C3H5P3O8 in Cmc2_1, orthorhombic
functional: mTASK
remark: doubtful
hole mass (harmonic mean over directions): 3.496 m_e

NaBiTi2O6 in Imm2
functional: AM05
hole mass (harmonic mean over directions): 1.389 m_e

Na2NiCrF7 in Imma, -1.5% biaxial strain in the (001) plane
functional: DFT-r2SCAN
remark: doubtful
hole mass (harmonic mean over directions): 6.918 m_e

C10H12P2O4 in P-1, at 2 GPa
functional: SOGGA11
hole mass (harmonic mean over directions): 2.096 m_e